Computed values

Calculations on Cu3TiO4 [C2/m] with r2SCAN+U yield a bulk elastic modulus of 108 GPa.

Calculations on TeSe [C2, monoclinic] with PET-OMAD-S (machine-learned potential) yield a bulk elastic modulus of 29 GPa.

Calculations on YZr2N3 [I4/mmm, tetragonal] with r²SCAN yield a bulk elastic modulus of 226 GPa.

With GGA-PBEsol, we obtain for Al8Sb5As3 [R3, rhombohedral] a bulk elastic modulus of 57 GPa.

Calculations on LaMn2Si [R3m, rhombohedral] with r²SCAN yield a bulk elastic modulus of 67 GPa.

Calculations on ReTiB2 [Amm2, orthorhombic] with GGA-PBEsol yield a bulk elastic modulus of 309 GPa.

Calculations on CaLa2YSe4 [P2/m, monoclinic] with r2SCAN+rVV10 yield a bulk elastic modulus of 72 GPa.

Calculations on Cd2Mg3STe4 [R3m, rhombohedral] with GGA-PBEsol yield a bulk elastic modulus of 40 GPa.

Calculations on BaSrCu [I4mm, tetragonal] with HSE yield a bulk elastic modulus of 16 GPa.

Calculations on Y3GaO6 [R3, rhombohedral] with GGA-PBEsol yield a bulk elastic modulus of 152 GPa.

Calculations on Mn3Pt [I4/mmm, tetragonal] with r²SCAN yield a bulk elastic modulus of 124 GPa. In experiments on Mn3Pt (Pm-3m), the bulk modulus is 111 GPa.

Calculations on Cs2Mg2PtTiSb2O12 [P-1] with r²SCAN yield a bulk elastic modulus of 76 GPa.